First-principles data

Ba2LiO2Br [R-3m]
functional: SevenNet-0 (machine-learned potential)
volume of the conventional unit cell (hexagonal axes): 482.6 Å³
number of formula units Z: 3

tetragonal Ca2SeS [P4/mmm]
functional: vdW-DF-cx
volume of the conventional unit cell: 97.09 Å³
number of atoms in the cell: 4
volume per atom: 24.27 Å³

triclinic MnRuO3(SO4) [P-1]
functional: r2SCAN+U+rVV10
volume of the conventional unit cell (Z = 4): 462.4 Å³

BeSnF4 [P4/n]
functional: r2SCAN+rVV10
volume of the conventional unit cell: 152.2 Å³
number of formula units Z: 2

Rb2ZnI4 [P21/m]
functional: r2SCAN+rVV10
volume of the conventional unit cell: 590.1 Å³
number of formula units Z: 2

Nb9C6Sb2 [P-31m]
functional: r2SCAN meta-GGA
volume of the conventional unit cell: 251.6 Å³
number of formula units Z: 1
volume per atom: 14.80 Å³

hexagonal Y3GeN2 [P63/mmc]
functional: r2SCAN meta-GGA
volume of the conventional unit cell: 211.7 Å³
number of formula units Z: 2
volume per atom: 17.64 Å³

monoclinic Cs3Fe3O4(SeO4)2 [C2]
functional: DFT (PBE)
volume of the conventional unit cell (Z = 2): 899.6 Å³
volume per atom: 22.49 Å³

monoclinic KI2O5F [Pc]
functional: r2SCAN meta-GGA
volume of the conventional unit cell: 337.7 Å³
number of formula units Z: 2
volume per atom: 18.76 Å³

orthorhombic HfZrW2Si4 [Pmmm]
functional: r2SCAN meta-GGA
volume of the conventional unit cell: 126.5 Å³
number of atoms in the cell: 8

orthorhombic Cs2S3 [Cmc21]
functional: DFT (PBEsol)
volume of the conventional unit cell: 661.8 Å³
number of formula units Z: 4
volume per atom: 33.09 Å³

LiRuPb2O6 [I4/m]
functional: DFT (PBEsol)
volume of the conventional unit cell: 237.0 Å³
number of formula units Z: 2